DFT results

## ReB2-type RuB2 (P63/mmc)
r2SCAN-L results
conventional cell volume: 53.71 Å³
number of atoms in the cell: 6

## ordered Zr0.25Ti0.75S2 (R-3m)
TM results
cell volume (hexagonal axes): 719.1 Å³
number of atoms in the cell: 36
volume per atom: 19.97 Å³

## MoGaO4 (I41md)
r2SCAN results
volume of the unit cell: 255.9 Å³
number of formula units Z: 4

## Sr2PdPtSn6 (Amm2)
PET-OMAD-S (machine-learned potential) results
cell volume V: 513.7 Å³
number of formula units Z: 2